Computed values

crystal & symmetry & method & remark & ratio of bulk to shear moduli (K/G) & longitudinal speed of sound [km/s] & transverse elastic wave velocity v_t [km/s] & average sound speed v_avg [km/s] & θ_Debye [K] & minimum lattice thermal conductivity [W/m·K] \\
\hline
GdNiGe & Pnma & r²SCAN & metallic, and in good metals electrons carry most of the heat & 1.81 & 4.53 & 2.56 & 2.84 & 323 & 0.78 \\
Ba6PdS5 & C2/m & r2SCAN+rVV10 & - & 1.77 & 4.09 & 2.32 & 2.58 & 240 & 0.47 \\
Rb3GaF6 & P-1 & r²SCAN & - & 5.09 & 3.47 & 1.37 & 1.55 & 176 & 0.50 \\
La5GaBi2 & Pbam & r2SCAN+rVV10 & metallic, and in good metals electrons carry most of the heat & 1.93 & 3.22 & 1.78 & 1.99 & 184 & 0.36 \\